Calculated properties

r²SCAN, harmonic, at constant volume gives LiZn3Zr2 [P4_332] a harmonic heat capacity at 298 K by r2SCAN of 138.0 J/(mol K).
PBEsol+DMFT predicts that a (110)-oriented AgHf2Nb surface [P4/mmm] (4.8 Å thick film) has an electronic heat capacity coefficient γ of 16.516 mJ/(mol K²).
DFT (r2SCAN) gives MnCo3P4 [Pm] an energy above hull of 32 meV/atom, a cohesive energy of 4.40 eV/atom, a states at Fermi level of 0.19 per eV per atom, an unenhanced Sommerfeld coefficient of 3.60 mJ/(mol K²) and a density of 6.51 g/cm³.
DFT (r2SCAN) predicts that LaN2Nb [Pnma] has an energy above hull of 11 meV/atom, a cohesive energy of 6.44 eV/atom, a states at Fermi level of 0.31 per eV per atom, an unenhanced Sommerfeld coefficient of 2.92 mJ/(mol K²) and a density of 7.64 g/cm³.
PBEsol+DMFT predicts that Hf2N4Nb3 [P-3m1] has an electronic heat capacity coefficient γ of 9.144 mJ/(mol K²).
DFT (r2SCAN) predicts that AgAu5 [Cm] has an energy above hull of 15 meV/atom, a cohesive energy of 3.36 eV/atom, a states at Fermi level of 0.28 per eV per atom, an unenhanced Sommerfeld coefficient of 3.96 mJ/(mol K²), a density of 17.25 g/cm³ and a formation energy with spin-orbit coupling of -0.023 eV/atom.
PBEsol+DMFT predicts that Co4RuZr [F-43m] has an electronic heat capacity coefficient γ of 78.60 mJ/(mol K²).
DFT (r2SCAN) predicts that lead uranate (PbUO4) [Pbcm] has an isochoric heat capacity (50 K) of 37.8 J/(mol K), an isochoric heat capacity (100 K) of 71.4 J/(mol K), an isochoric heat capacity (200 K) of 109.2 J/(mol K), an isochoric heat capacity (298 K) of 126.0 J/(mol K), an isochoric heat capacity (600 K) of 142.2 J/(mol K) and an isochoric heat capacity (1000 K) of 147.0 J/(mol K).
DFT (r2SCAN) predicts that LaRhPd4 [Cmmm] has an energy above hull of 51 meV/atom, a cohesive energy of 4.82 eV/atom, a states at Fermi level of 0.79 per eV per atom, an unenhanced Sommerfeld coefficient of 11.10 mJ/(mol K²) and a density of 10.17 g/cm³.
PET-OMAD-S (machine-learned potential) gives NaLiS [P4/nmm] an entropy at 298.15 K of 78.81 J/(mol K).
PBEsol+DMFT predicts that C3Mo2V2 [R3m] (P = 16 GPa) has an electronic heat capacity coefficient γ of 10.703 mJ/(mol K²).
DFT (PBEsol) predicts that Pb2AlTaO6 [Fm-3m] has a mean electronic relative permittivity of 6.582, a mean linear thermal expansion coefficient at 300 K of 13.58 10⁻⁶/K, a mean Grüneisen parameter at 300 K of 2.771, a heat capacity at constant pressure at 300 K of 207.3 J/(mol K), an entropy at 298.15 K of 262.7 J/(mol K) and a long-wavelength refractive index (mean over directions) of 2.566.
DFT (r2SCAN) gives cobalt monotelluride (CoTe) [R3m] an energy above hull of 155 meV/atom, a cohesive energy of 3.47 eV/atom, a states at Fermi level of 0.86 per eV per atom, an unenhanced Sommerfeld coefficient of 4.04 mJ/(mol K²), a density of 8.08 g/cm³ and a formation energy with spin-orbit coupling of 0.036 eV/atom. Experiment gives CoTe (B8, P63/mmc) a density of 8.77 g/cm³. Experiment gives CoTe (P63/mmc) a formation enthalpy of -39 kJ/mol, or -0.2 eV/atom (298 K).
DFT (r2SCAN) predicts that Au2Pd3Pt [P4/mmm] has an energy above hull of 22 meV/atom, a cohesive energy of 4.20 eV/atom, a states at Fermi level of 0.73 per eV per atom, an unenhanced Sommerfeld coefficient of 10.38 mJ/(mol K²), a density of 15.9 g/cm³ and a formation energy with spin-orbit coupling of -0.075 eV/atom.
DFT (r2SCAN) predicts that Li4NCl [R-3m] has a vibrational entropy (50 K) of 4.8 J/(mol K), a vibrational entropy (100 K) of 24.0 J/(mol K), a vibrational entropy (200 K) of 71.4 J/(mol K), a vibrational entropy (298 K) of 113.4 J/(mol K), a vibrational entropy (600 K) of 204.6 J/(mol K) and a vibrational entropy (1000 K) of 277.8 J/(mol K).
DFT (PBEsol) predicts that palladium(II) selenate (PdSeO4) [C2/c] has a lowest optical phonon at the zone centre (negative if imaginary) of 94.94 cm⁻¹, a mean linear thermal expansion coefficient at 300 K of 1.960 10⁻⁶/K, a mean Grüneisen parameter at 300 K of 0.053, a heat capacity at constant pressure at 300 K of 111.72 J/(mol K) and an entropy at 298.15 K of 128.10 J/(mol K).